Within GGA-PBEsol, Ga4Se3S2 (C2/m, monoclinic) is found to have a logarithmic average phonon frequency ω_log of 13.1 meV, a London magnetic penetration depth of the defect-free crystal of 60 nm, a clean-limit coherence length of 743 nm, a superconducting gap anisotropy on the Fermi surface of 41 % and a product λ⟨ω²⟩ of EPC constant and mean square phonon frequency of 143 meV².
Ti4NbO5 (C2/m) (spin-orbit: if heavy) was studied in r²SCAN, where its logarithmic average phonon frequency ω_log equals 25.4 meV, its intrinsic London penetration depth from r²SCAN, with any correction for spin-orbit coupling equals 122 nm, its coherence length ξ of the defect-free superconductor from r2SCAN, with any correction for spin-orbit interaction equals 14 nm, its relative spread of the superconducting gap over the Fermi surface (r2SCAN, with any SOC correction) equals 78 % and its r2SCAN λ⟨ω²⟩ with spin-orbit correction where applied equals 833 meV².